DFT results

| compound | space group | functional | energy of mixing ΔE_mix (reference states: CsRbNa4As2 and CsRbNa4P2, both in space group Pmm2) [meV per atom] |
|---|---|---|---|
| CsRbNa4AsP | C2 | HSE06 | 0.326 |